Within r2SCAN+D3(BJ), P2OS2 (Cmc21) (keeping the As2OS2 lattice) is found to have an avg. NN distance rNN of 1.920 angstrom and a mean first-shell distance ⟨R⟩ for the P site of 2.274 angstrom.
Within r2SCAN, ZrYNaS4 (P2/m) is found to have an Y 4d electron count per atom (filled states) of 1.8, a Zr 4d electron count per atom (filled states) of 2.5, a S 3p electron count per atom (filled states) of 4.8 and a centre of gravity of the occupied S 3p states with respect to the top of the valence band of -1.91 eV.
Si2TeSe3 (Cm) was studied in r2SCAN and r2SCAN+rVV10 (remark: signs depend on the cell's orientation), where its ionic Pockels tensor component r11^ion equals -0.05 pm/V, its ionic Pockels tensor component r33^ion equals 0.34 pm/V, its ionic Pockels tensor component r51^ion equals 0.30 pm/V, its ionic Pockels tensor component r23^ion equals 0.00 pm/V, its ionic Pockels tensor component r53^ion equals 0.16 pm/V and its ionic Pockels tensor component r31^ion equals 0.23 pm/V.
Within HISS, zinc indium selenide (P-42m) ((001) plane strained biaxially by -2%) is found to have a computed energy gap of 2.34 eV. As measured, unstrained ZnIn2Se4 (defect chalcopyrite, I-4) has a band gap of 1.82 eV (298 K).